| Formula | Space group | Method | Volume [Å³ per atom] |
|---|---|---|---|
| Ba2SbVN4 | P4mm | PBEsol | 16.8 |
| Zr2PbSi3 | Pmmn | r2SCAN | 19.1 |